Computed values

| compound | theory | remark | result |
|---|---|---|---|
| Sc₂O₃ (100) (Ia-3)/CsHgF₃ (100) (Pm-3m) stack | r²SCAN+rVV10 | - | work of separation 1.96 J/m²; shortest distance across 1.95 Å; interface dipole -0.41 eV |
| P21/c TlAsS2(001) on P4/nmm PrOI(001) | r²SCAN+rVV10 | - | work of separation 0.248 J/m²; shortest distance across 3.65 Å; interface dipole 0.123 eV |
| R-3m PtCoO2(01-12) on P-3m1 HfS2(0001) | r²SCAN+rVV10 | this method failed a lab check: work of separation | work of separation 0.63 J/m² |
| Os (0001)/TaN-terminated tungsten carbide-type TaN (10−11) | r²SCAN+rVV10 | - | work of separation 3.98 J/m²; work of adhesion (at most twice the metal's surface energy) 3.98 J/m²; contact angle 85 degrees; spacing 2.13 Å |